Formula  Symmetry  Case  Functional  Remark  Result
Cs₂O₄PbZn  I4̄, #82  -  r2SCAN meta-GGA  -  field gradient Vzz (Pb) 8.82 ×10²¹ V/m²; field gradient's asymmetry (Pb) 0.00; field gradient Vzz (Zn) 3.19 ×10²¹ V/m²; field gradient's asymmetry (Zn) 0.00; quadrupole coupling size (Zn) 9.40 MHz; highest NQR line (Zn) 2.82 MHz
AuGaTe₂  I4̄2d, #122  -  r2SCAN+rVV10  -  bulk modulus 57 GPa
F₃OSb  P1̄, #2  -  r2SCAN+rVV10  -  bulk over shear modulus 2.16; longitudinal sound speed 3.12 km/s; transverse sound speed 1.67 km/s; mean sound speed 1.86 km/s; Debye temperature 224 K; minimum lattice thermal conductivity 0.58 W/(m K)
CdZnTe₂ (110)–Pd₂Ga interface  -  -  r2SCAN with HSE06 band edges  this method failed its lab check  electron barrier 0.59 eV; hole barrier 0.89 eV
ordered Bi₂S₀.₅Te₂.₅  Cm, #8  -  GFN1-xTB (tight binding)  -  shear modulus (Hill average) 23.55 GPa; Young's modulus (Hill average) 62.44 GPa; Poisson's ratio (Hill average) 0.326
CuScSe₃Sr  P2₁/m, #11  substitutional zirconium impurity at the scandium site  r2SCAN with HSE06 band edges  -  unpaired electrons (charge +1) 0.00; unpaired electrons (charge 0) 1
BiMnO₄  I4₁/amd, #141  -  r2SCAN+U  -  magnetic moment 0.33 μB/atom
N₂NaNb  R3̄m, #166  (101̄1) slab, terminated by a half-occupied layer of Na over N  r2SCAN meta-GGA  -  tensile surface stress averaged over directions -1.2 N/m
CrHoO₄  I4₁22, #98  -  r2SCAN+U  -  formation energy -2.82 eV/atom
Co₂GdIn  Pmma, #51  -  r2SCAN meta-GGA  -  quadrupole coupling size (In) 92.5 MHz; highest NQR line (In) 15.3 MHz
Sc3Mn3Al7Si5  P63/mmc  -  r2SCAN meta-GGA  -  bulk modulus 126 GPa
KO₁₂P₄V  C2/m, #12  -  r2SCAN+U  -  theoretical band gap 1.78 eV